DFT results

r2SCAN+rVV10 gives barium tantalum sulfide (Ba₃Ta₂S₇) in I4/mmm a distance between the nearest tantalum and sulfur atoms of 2.40 Å and a distance between the nearest barium and sulfur atoms of 3.08 Å.
r2SCAN meta-GGA predicts that strontium copper vanadium oxide (SrCuV₂O₇) in Pnma has a distance between the nearest vanadium and oxygen atoms of 1.61 Å, a distance between the nearest copper and oxygen atoms of 1.93 Å and a distance between the nearest strontium and oxygen atoms of 2.53 Å.
r2SCAN+rVV10 predicts that potassium rhodium uranium selenide (KRhUSe₃) in Cmcm has a distance between the nearest rhodium and selenium atoms of 2.44 Å, a distance between the nearest uranium and selenium atoms of 2.82 Å and a distance between the nearest potassium and selenium atoms of 3.27 Å.
r2SCAN+U gives nickel iridium oxide (NiIrO₄) in I4₁md a distance between the nearest nickel and oxygen atoms of 1.90 Å and a distance between the nearest iridium and oxygen atoms of 1.91 Å.
r2SCAN+rVV10 predicts that KMnSbSe3 in P21/m has a distance between the nearest manganese and selenium atoms of 2.51 Å, a distance between the nearest antimony and selenium atoms of 2.61 Å and a distance between the nearest potassium and selenium atoms of 3.31 Å.
r2SCAN meta-GGA predicts that Zr2PdAu3Al2 in P3m1 has a distance between the nearest palladium and aluminum atoms of 2.60 Å, a distance between the nearest gold and aluminum atoms of 2.67 Å, a distance between the nearest zirconium and palladium atoms of 2.82 Å and a distance between the nearest zirconium and gold atoms of 2.83 Å.
r2SCAN meta-GGA gives calcium rhodium germanide (Ca₄RhGe) in C2/c a distance between the nearest calcium and rhodium atoms of 2.89 Å and a distance between the nearest calcium and germanium atoms of 3.07 Å.
r2SCAN meta-GGA gives intermetallic Mg₂Ag₈Zn in Imm2 a distance between the nearest magnesium and silver atoms of 2.72 Å, a distance between the nearest silver and zinc atoms of 2.75 Å and a shortest Ag–Ag bond length of 2.78 Å.
r2SCAN meta-GGA predicts that strontium bismuth gallium oxide (Sr₂BiGaO₅) in Cmc2₁ has a distance between the nearest gallium and oxygen atoms of 1.83 Å, a distance between the nearest bismuth and oxygen atoms of 2.18 Å and a distance between the nearest strontium and oxygen atoms of 2.44 Å.
r2SCAN meta-GGA predicts that silver nickel rhodium oxide (Ag₂NiRhO₄) in P2/m has a distance between the nearest nickel and oxygen atoms of 1.98 Å, a distance between the nearest rhodium and oxygen atoms of 2.01 Å and a distance between the nearest silver and oxygen atoms of 2.07 Å.
r2SCAN+U gives Mg2VF6 in P42/mnm a distance between the nearest magnesium and fluorine atoms of 1.99 Å and a distance between the nearest vanadium and fluorine atoms of 2.07 Å.
r2SCAN meta-GGA predicts that intermetallic Ca₂AgAl₆ in C2/m has a distance between the nearest silver and aluminum atoms of 2.62 Å, a shortest Al–Al bond length of 2.68 Å and a distance between the nearest calcium and aluminum atoms of 3.14 Å.
r2SCAN meta-GGA predicts that intermetallic TaNbRuPt in Pmmm has a distance between the nearest niobium and ruthenium atoms of 2.79 Å and a distance between the nearest tantalum and platinum atoms of 2.79 Å.
r2SCAN meta-GGA predicts that RaB2C2 in I4/mcm has a distance between the nearest boron and carbon atoms of 1.56 Å and a distance between the nearest radium and carbon atoms of 3.13 Å.
r2SCAN meta-GGA predicts that rubidium potassium silver fluoride (RbK₄Ag₃F₁₂) in Im-3 has a distance between the nearest silver and fluorine atoms of 2.02 Å, a distance between the nearest potassium and fluorine atoms of 2.57 Å and a distance between the nearest rubidium and fluorine atoms of 3.35 Å.
r2SCAN meta-GGA predicts that cobalt platinum germanide (CoPtGe₄) in R-3m has a distance between the nearest cobalt and germanium atoms of 2.39 Å and a distance between the nearest platinum and germanium atoms of 2.56 Å.
r2SCAN meta-GGA predicts that sodium calcium uranium sulfide (Na₂Ca₃US₆) in C2/m has a distance between the nearest uranium and sulfur atoms of 2.71 Å, a distance between the nearest calcium and sulfur atoms of 2.79 Å and a distance between the nearest sodium and sulfur atoms of 2.88 Å.
r2SCAN+rVV10 predicts that C₇H₁₂N₂O₆ in P2₁ has a distance between the nearest hydrogen and oxygen atoms of 0.98 Å, a distance between the nearest hydrogen and nitrogen atoms of 1.02 Å, a distance between the nearest carbon and hydrogen atoms of 1.09 Å and a distance between the nearest carbon and oxygen atoms of 1.24 Å.
r2SCAN meta-GGA predicts that EuTeO₃Cl in Pnma has a distance between the nearest tellurium and oxygen atoms of 1.85 Å, a distance between the nearest europium and oxygen atoms of 2.23 Å and a distance between the nearest europium and chlorine atoms of 2.81 Å.
r2SCAN meta-GGA gives Li6O(PO4)Br in F-43m a distance between the nearest phosphorus and oxygen atoms of 1.55 Å, a distance between the nearest lithium and oxygen atoms of 1.93 Å and a distance between the nearest lithium and bromine atoms of 2.93 Å.
r2SCAN+rVV10 predicts that yttrium tin bismuth telluride (Y₆SnBi₂Te₃) in C2/m has a distance between the nearest yttrium and tin atoms of 3.01 Å, a distance between the nearest yttrium and bismuth atoms of 3.09 Å and a distance between the nearest yttrium and tellurium atoms of 3.12 Å.
r2SCAN meta-GGA predicts that intermetallic YSc₂MgAu₄ in R-3m has a distance between the nearest magnesium and gold atoms of 2.75 Å, a distance between the nearest scandium and gold atoms of 2.86 Å and a distance between the nearest yttrium and gold atoms of 3.04 Å.
r2SCAN meta-GGA predicts that Sr3AuAl3Si2 in P-62m has a distance between the nearest aluminum and silicon atoms of 2.83 Å, a distance between the nearest gold and aluminum atoms of 2.85 Å and a distance between the nearest strontium and gold atoms of 3.08 Å.
r2SCAN+rVV10 gives C₁₂H₁₂N₁₀NiO₄S₂ in P-1 a distance between the nearest nickel and nitrogen atoms of 2.01 Å.